Cu2CdSnTe3.6Se0.4 [I-42m], random alloy
functional: r²SCAN+rVV10
average copper–tellurium nearest-neighbour (NN) separation: 2.57 angstrom
average copper–selenium nearest-neighbour (NN) separation: 2.43 angstrom
average cadmium–tellurium nearest-neighbour (NN) separation: 2.82 angstrom
average cadmium–selenium nearest-neighbour (NN) separation: 2.68 angstrom
average tin–tellurium nearest-neighbour (NN) separation: 2.79 angstrom
average tin–selenium nearest-neighbour (NN) separation: 2.62 angstrom

ScZn2 [P-62m]
functional: HSEsol
calculated bandgap: 0.0 eV

AgNi3O2F6 [P2/m]
functional: r²SCAN+U
remark: the magnetic order is undecided
maximum local magnetic moment: 1.75 μB
magnetization: 0.00 T
absolute spin polarisation at the Fermi level: 0.00 %
FM stabilisation energy against the most favourable competing order: -19 meV per magnetic atom

KUO(PO4) [C2/c]
functional: r²SCAN+U
effective mass of electrons: 6.90 m₀

Fe3NiP2 [Pmc2_1]
functional: r2SCAN meta-GGA
remark: metallic, and in good metals electrons carry most of the heat
bulk modulus divided by modulus of rigidity: 2.19
v_l: 6.89 km/s
transverse acoustic velocity: 3.67 km/s
average acoustic velocity: 4.10 km/s
θ_Debye: 550 K
κ_ph,min: 1.6 W/(m K)

GeS(001) on CdP2(100)
functional: r²SCAN+rVV10
work per unit area to separate the interface into two free surfaces: 0.376 J/m2
closest atomic contact across the interface: 2.39 angstrom
interface dipole: 0.332 eV

2H-MoTe2
functional: r²SCAN+rVV10 and r²SCAN
effective longitudinal optical phonon frequency: 31 meV

HfZrFe2Ir2Al2 [P-4m2]
functional: r2SCAN meta-GGA
calculated spin-orbit-corrected direct band-gap energy: 0.49 eV

I-43m Pd16S7(110) on Fm-3m SnTe(110)
functional: r²SCAN+rVV10
closest atomic contact across the interface: 2.57 angstrom
interface dipole: 0.31 eV

ScTi2W2MoC6 [P6_3/mmc]
functional: r2SCAN meta-GGA
net spin moment: 0.0 Bohr magnetons per atom

HgTh2N2 [I4/mmm]
functional: r2SCAN meta-GGA
first-neighbor distance r(Th–N): 2.36 angstrom
first-neighbor distance r(Hg–Th): 3.57 angstrom

AgCu2SbS4 [I-42m]
functional: r2SCAN meta-GGA
ε_1 at 633 nm: 7.7
imaginary part of the dielectric function at 633 nm: 4.5